Calculated properties

| compound | symmetry | method | result |
|---|---|---|---|
| TbCoGe2 | Cmcm | r²SCAN | cell volume (Z = 4) 280.3 Å³ |
| WRu2Zn | Fm-3m | r²SCAN | unit cell volume (16 atoms) 224.5 Å³ |
| W₅Re₂O₂₂ | Cmc2₁ | r²SCAN+U+rVV10 | volume of the conventional unit cell (Z = 4) 1568 Å³ |
| NbHf₃O₈ | C222 | GGA-PBEsol | volume of the conventional unit cell 325.5 Å³; number of formula units Z 2; volume per atom 13.56 Å³ |
| Na₃ScIr₂O₉ | C2/c | r²SCAN | unit cell volume 682.8 Å³; number of formula units Z 4; volume per atom 11.38 Å³ |
| HfZrAl | P6₃/mmc | LDA | volume of the unit cell 114.5 Å³; number of atoms in the cell 6 |
| 2H-tungsten diselenide | - | LDA | unit cell volume 117.8 Å³; number of atoms in the cell 6 |
| V3Mo | P4/mmm | r²SCAN | unit cell volume 55.22 Å³; number of formula units Z 1; volume per atom 13.80 Å³ |
| NaZnBi6 | R-3 | r²SCAN | volume of the unit cell (hexagonal axes) 1666 Å³; number of atoms in the cell 48 |
| In₄Ga₄As₄Bi₃Sb | R3m | LDA | unit cell volume (hexagonal axes) 1378 Å³; number of atoms in the cell 48 |
| HfTiNi₂W₂ | Imm2 | PET-OMat-S (machine-learned potential) | unit cell volume (12 atoms) 187.3 Å³ |
| LiMgAuSn | F4̄3m | SCAN | unit-cell volume 280.3 Å³; number of atoms in the cell 16 |